Calculated properties

Li<sub>2</sub>MgO<sub>2</sub> (P-3m1, no. 164) by full matrix elements in PBEsol, on HSE06's bands -> mobility of electrons from a full-matrix-element calculation 120 cm² V⁻¹ s⁻¹